Computed values

monoclinic Hg3SbI3 in Pm; r²SCAN+rVV10; Vzz(Sb) -9.42 ×10²¹ V/m²; EFG asymmetry parameter η at the Sb site 0.98; absolute value of eQV_zz/h at the antimony nucleus 124 MHz; highest-frequency Sb NQR line 32.8 MHz
La2MnGe4 in Amm2; DFT (r2SCAN); Vzz(Mn) -1.81 ×10²¹ V/m²; EFG asymmetry parameter η at the Mn site 0.30; absolute value of eQV_zz/h at the manganese nucleus 14.4 MHz; highest-frequency Mn NQR line 4.25 MHz
Ba2Pd6InSi in R-3m; DFT (r2SCAN); Vzz(Ba) -2.67 ×10²¹ V/m²; EFG asymmetry parameter η at the Ba site 0.00; absolute value of eQV_zz/h at the barium nucleus 15.2 MHz; highest-frequency Ba NQR line 7.60 MHz; Vzz(Pd) 8.99 ×10²¹ V/m²; EFG asymmetry parameter η at the Pd site 0.79
LiN3·H2O in P63/mcm; DFT (r2SCAN); Vzz(O) -14.2 ×10²¹ V/m²; EFG asymmetry parameter η at the O site 0.79; absolute value of eQV_zz/h at the oxygen nucleus 8.77 MHz; highest-frequency O NQR line 2.40 MHz; Vzz(H) 3.67 ×10²¹ V/m²; EFG asymmetry parameter η at the H site 0.13
Rb3NdAc2S6 in C2/m; r²SCAN+rVV10; Vzz(Ac) 15.7 ×10²¹ V/m²; EFG asymmetry parameter η at the Ac site 0.01
hexagonal La3NiAl3Sn2 in P-62m; DFT (r2SCAN); Vzz(La) 4.43 ×10²¹ V/m²; EFG asymmetry parameter η at the La site 0.85; absolute value of eQV_zz/h at the lanthanum nucleus 22.0 MHz; highest-frequency La NQR line 4.36 MHz; Vzz(Ni) 1.88 ×10²¹ V/m²; EFG asymmetry parameter η at the Ni site 0.00
Rb2MgHF3 in Immm; DFT (r2SCAN); Vzz(Rb) 0.38 ×10²¹ V/m²; EFG asymmetry parameter η at the Rb site 0.30; absolute value of eQV_zz/h at the rubidium nucleus 1.24 MHz; highest-frequency Rb NQR line 0.629 MHz; Vzz(Mg) -0.95 ×10²¹ V/m²; EFG asymmetry parameter η at the Mg site 0.36
monoclinic BaSrHfZrO6 in P21; DFT (r2SCAN); Vzz(Zr) -0.81 ×10²¹ V/m²; EFG asymmetry parameter η at the Zr site 0.74; absolute value of eQV_zz/h at the zirconium nucleus 3.45 MHz; highest-frequency Zr NQR line 0.954 MHz
trigonal BaCr(PO4)2 in P-3; r²SCAN+U; Vzz(Ba) 9.39 ×10²¹ V/m²; EFG asymmetry parameter η at the Ba site 0.00; absolute value of eQV_zz/h at the barium nucleus 53.6 MHz; highest-frequency Ba NQR line 26.8 MHz; Vzz(Cr) 8.25 ×10²¹ V/m²; EFG asymmetry parameter η at the Cr site 0.00
orthorhombic KNbWO6 in Ima2; DFT (r2SCAN); Vzz(K) 2.21 ×10²¹ V/m²; EFG asymmetry parameter η at the K site 0.34; absolute value of eQV_zz/h at the potassium nucleus 3.23 MHz; highest-frequency K NQR line 1.65 MHz; Vzz(Nb) -4.74 ×10²¹ V/m²; EFG asymmetry parameter η at the Nb site 0.75
YAuBi2 in I4/mmm; r²SCAN+rVV10; Vzz(Y) -0.55 ×10²¹ V/m²; EFG asymmetry parameter η at the Y site 0.00
trigonal MgPaPuO6 in P-31c; r²SCAN+U; Vzz(Mg) 0.21 ×10²¹ V/m²; EFG asymmetry parameter η at the Mg site 0.00; absolute value of eQV_zz/h at the magnesium nucleus 1.00 MHz; highest-frequency Mg NQR line 0.300 MHz; Vzz(O) -3.13 ×10²¹ V/m²; EFG asymmetry parameter η at the O site 0.95
orthorhombic La2NI2F in Ibam; r²SCAN+rVV10; Vzz(La) 13.7 ×10²¹ V/m²; EFG asymmetry parameter η at the La site 0.09; absolute value of eQV_zz/h at the lanthanum nucleus 68.2 MHz; highest-frequency La NQR line 14.6 MHz; Vzz(N) 0.79 ×10²¹ V/m²; EFG asymmetry parameter η at the N site 0.72
CsPO3 in Pnma; DFT (r2SCAN); Vzz(Cs) 8.70 ×10²¹ V/m²; EFG asymmetry parameter η at the Cs site 0.03; absolute value of eQV_zz/h at the cesium nucleus 0.721 MHz; highest-frequency Cs NQR line 0.155 MHz; Vzz(P) -8.51 ×10²¹ V/m²; EFG asymmetry parameter η at the P site 0.53
monoclinic Cu2In2TeS3 in C2; DFT (r2SCAN); Vzz(Cu) 2.41 ×10²¹ V/m²; EFG asymmetry parameter η at the Cu site 0.13; absolute value of eQV_zz/h at the copper nucleus 12.8 MHz; highest-frequency Cu NQR line 6.43 MHz; Vzz(In) -1.44 ×10²¹ V/m²; EFG asymmetry parameter η at the In site 0.94
tetragonal LaCu6P2 in P4/mmm; DFT (r2SCAN); Vzz(La) 0.90 ×10²¹ V/m²; EFG asymmetry parameter η at the La site 0.00; absolute value of eQV_zz/h at the lanthanum nucleus 4.50 MHz; highest-frequency La NQR line 0.965 MHz; Vzz(P) 5.64 ×10²¹ V/m²; EFG asymmetry parameter η at the P site 0.00
Pd2Te3Se in C2/m; r²SCAN+rVV10; Vzz(Se) -3.42 ×10²¹ V/m²; EFG asymmetry parameter η at the Se site 0.27
orthorhombic SrPdZn2Si in Imm2; DFT (r2SCAN); Vzz(Sr) 1.61 ×10²¹ V/m²; EFG asymmetry parameter η at the Sr site 0.48; absolute value of eQV_zz/h at the strontium nucleus 11.9 MHz; highest-frequency Sr NQR line 1.94 MHz; Vzz(Pd) 7.29 ×10²¹ V/m²; EFG asymmetry parameter η at the Pd site 0.84
orthorhombic Ca3Zn2Sn in Cmmm; DFT (r2SCAN); Vzz(Zn) -1.90 ×10²¹ V/m²; EFG asymmetry parameter η at the Zn site 0.17; absolute value of eQV_zz/h at the zinc nucleus 5.61 MHz; highest-frequency Zn NQR line 1.67 MHz; Vzz(Sn) 7.53 ×10²¹ V/m²; EFG asymmetry parameter η at the Sn site 0.48
trigonal LiHgPaCl6 in P-31c; r²SCAN+rVV10; Vzz(Li) -0.007 ×10²¹ V/m²; EFG asymmetry parameter η at the Li site 0.00; absolute value of eQV_zz/h at the lithium nucleus 0.0067 MHz; Vzz(Pa) 4.13 ×10²¹ V/m²; EFG asymmetry parameter η at the Pa site 0.00
orthorhombic LiZn(CO3)(OH) in Pmn21; DFT (r2SCAN); Vzz(Li) -0.049 ×10²¹ V/m²; EFG asymmetry parameter η at the Li site 0.78; absolute value of eQV_zz/h at the lithium nucleus 0.047 MHz; highest-frequency Li NQR line 0.026 MHz; Vzz(Zn) 3.19 ×10²¹ V/m²; EFG asymmetry parameter η at the Zn site 0.49
trigonal RbK3(SO4)2 in P-3m1; DFT (r2SCAN); Vzz(Rb) -7.73 ×10²¹ V/m²; EFG asymmetry parameter η at the Rb site 0.00; absolute value of eQV_zz/h at the rubidium nucleus 24.9 MHz; highest-frequency Rb NQR line 12.5 MHz; Vzz(S) -0.87 ×10²¹ V/m²; EFG asymmetry parameter η at the S site 0.00
tetragonal CsAuCl3 perovskite in I4/mmm; r²SCAN+rVV10; Vzz(Cs) 0.49 ×10²¹ V/m²; EFG asymmetry parameter η at the Cs site 0.00; absolute value of eQV_zz/h at the cesium nucleus 0.041 MHz; highest-frequency Cs NQR line 0.009 MHz
tetragonal MgRhAuIn in P4mm; DFT (r2SCAN); Vzz(Mg) 0.36 ×10²¹ V/m²; EFG asymmetry parameter η at the Mg site 0.00; absolute value of eQV_zz/h at the magnesium nucleus 1.72 MHz; highest-frequency Mg NQR line 0.517 MHz; Vzz(Rh) 1.55 ×10²¹ V/m²; EFG asymmetry parameter η at the Rh site 0.00
triclinic C10H18FN7STe in P-1; r²SCAN+rVV10; Vzz(F) 8.77 ×10²¹ V/m²; EFG asymmetry parameter η at the F site 0.25
orthorhombic Ag4Au2Ga in Cmmm; DFT (r2SCAN); Vzz(Ga) 6.15 ×10²¹ V/m²; EFG asymmetry parameter η at the Ga site 0.21; absolute value of eQV_zz/h at the gallium nucleus 25.4 MHz; highest-frequency Ga NQR line 12.8 MHz
tetragonal PrCdAsO in P4/nmm; DFT (r2SCAN); Vzz(Cd) -2.25 ×10²¹ V/m²; EFG asymmetry parameter η at the Cd site 0.00; Vzz(As) 5.56 ×10²¹ V/m²; EFG asymmetry parameter η at the As site 0.00; absolute value of eQV_zz/h at the arsenic nucleus 41.8 MHz; highest-frequency As NQR line 20.9 MHz
MgCu4Ge in F-43m; DFT (r2SCAN); Vzz(Mg) 0.00 ×10²¹ V/m²; Vzz(Cu) -6.82 ×10²¹ V/m²; EFG asymmetry parameter η at the Cu site 0.00; absolute value of eQV_zz/h at the copper nucleus 36.3 MHz; highest-frequency Cu NQR line 18.1 MHz; Vzz(Ge) 0.00 ×10²¹ V/m²
Ti3ZnAl2 in Cmmm; DFT (r2SCAN); Vzz(Zn) -5.84 ×10²¹ V/m²; EFG asymmetry parameter η at the Zn site 0.09; absolute value of eQV_zz/h at the zinc nucleus 17.2 MHz; highest-frequency Zn NQR line 5.16 MHz; Vzz(Al) -2.56 ×10²¹ V/m²; EFG asymmetry parameter η at the Al site 0.04
Nb2O2F3 in C2/c; DFT (r2SCAN); Vzz(Nb) -4.80 ×10²¹ V/m²; EFG asymmetry parameter η at the Nb site 0.93; absolute value of eQV_zz/h at the niobium nucleus 37.1 MHz; highest-frequency Nb NQR line 5.73 MHz; Vzz(O) 1.43 ×10²¹ V/m²; EFG asymmetry parameter η at the O site 0.48
tetragonal Rb2AsCl5 in I4mm; r²SCAN+rVV10; Vzz(Rb) 1.27 ×10²¹ V/m²; EFG asymmetry parameter η at the Rb site 0.26; absolute value of eQV_zz/h at the rubidium nucleus 4.10 MHz; highest-frequency Rb NQR line 2.07 MHz; Vzz(As) -10.6 ×10²¹ V/m²; EFG asymmetry parameter η at the As site 0.00
K2SnHCl5 in Cmc21; r²SCAN+rVV10; Vzz(Sn) -7.08 ×10²¹ V/m²; EFG asymmetry parameter η at the Sn site 0.35; Vzz(H) 2.20 ×10²¹ V/m²; EFG asymmetry parameter η at the H site 0.03; absolute value of eQV_zz/h at the hydrogen nucleus 0.152 MHz; highest-frequency H NQR line 0.115 MHz